Computed values

At the PET-OMat-S (machine-learned potential) level, cubic Zn2HfMg in Fm-3m, #225 shows a conventional cell volume (Z = 4) of 281.7 Å³.

According to DFT-PBEsol, rhombohedral TiNiO3 in R32, #155 (remark: not the ground state) has a unit cell volume (hexagonal axes, Z = 12) of 587.5 Å³ and a volume per atom of 9.792 Å³.

At the DFT-r2SCAN level, trigonal Ti4Rh2S9 in P-3c1, #165 shows a volume of the unit cell of 519.0 Å³ and a number of formula units Z of 2.

At the r²SCAN+D3(BJ) level, rhombohedral SrRaO2 in R-3m, #166 shows a cell volume V (hexagonal axes, 12 atoms) of 239.3 Å³.

According to r²SCAN+D4, rhombohedral Zr2BBr2 in R-3m, #166 has a cell volume (hexagonal axes, Z = 3) of 319.9 Å³ and a volume per atom of 21.33 Å³.

According to DFT (LDA), tetragonal Co2BaAs2 in I4/mmm, #139 has a cell volume V of 183.3 Å³, a number of formula units Z of 2 and a volume per atom of 18.33 Å³.

At the DFT-PBEsol level, trigonal SnGaSrH in P3m1, #156 shows a unit cell volume (4 atoms) of 85.11 Å³ and a volume per atom of 21.28 Å³.

According to DFT-r2SCAN, Hf2AlC in C2/m has a cell volume (8 atoms) of 132.2 Å³.

According to DFT-PBEsol, monoclinic Sn9Cu6Rh14 in C2/m, #12 has a cell volume (Z = 2) of 879.3 Å³ and a volume per atom of 15.16 Å³.

According to DFT-HSE06, tetragonal GaCuSrN in P4/nmm, #129 has a unit cell volume (8 atoms) of 139.3 Å³ and a volume per atom of 17.42 Å³.

At the r²SCAN+rVV10 level, Ti3WCo2 in P4/mmm shows a volume of the conventional unit cell (Z = 1) of 82.96 Å³.

At the SevenNet-l3i5 (machine-learned potential) level, tetragonal GeBi2Se2Te2 in I-4m2, #119 shows a unit cell volume of 426.1 Å³ and a number of atoms in the cell of 14.

According to PET-MAD-S 1.6 (machine-learned potential), orthorhombic TaTlRbSBr5 in Imm2, #44 has a volume of the conventional unit cell (Z = 2) of 568.6 Å³.

At the DFT-r2SCAN level, tetragonal ReTiSc in I4mm, #107 shows a unit-cell volume of 109.1 Å³ and a number of formula units Z of 2.

At the DFT-r2SCAN level, orthorhombic K2B4N5H in Pnma, #62 shows a cell volume V of 662.4 Å³ and a number of formula units Z of 4.

At the DFT-HSE06 level, rhombohedral Gd2Ba7O10 in R-3m, #166 shows a cell volume V (hexagonal axes) of 1092 Å³ and a number of formula units Z of 3.

According to DFT (LDA), AgGa2PSe2 in I-4m2 has a unit cell volume (12 atoms) of 269.0 Å³.

According to DFT-PBEsol, rhombohedral Ag2KPCl6 in R3, #146 has a cell volume (hexagonal axes) of 809.4 Å³ and a number of atoms in the cell of 30.

According to DFT-PBE, LuAl2N3 in Immm has a volume of the conventional unit cell of 124.9 Å³ and a number of atoms in the cell of 12.

According to PBE+D3(BJ), monoclinic Pt2HfSe3S2Te in Cm, #8 has a unit cell volume (Z = 2) of 394.2 Å³.

According to DFT-r2SCAN, TiMnRhSn in F-43m has a cell volume of 235.2 Å³ and a number of atoms in the cell of 16.

According to DFT-r2SCAN, YRuIn3 in Pm-3m has a volume of the unit cell of 318.9 Å³ and a number of atoms in the cell of 15.

At the MACE-MPA-0 (machine-learned potential) level, hexagonal Ga2Al2BaO7 in P63/m, #176 shows a unit cell volume of 305.4 Å³ and a number of atoms in the cell of 24.

According to DFT-r2SCAN, cubic PdAgCsCl6 in F-43m, #216 has a unit cell volume of 1002 Å³ and a number of atoms in the cell of 36.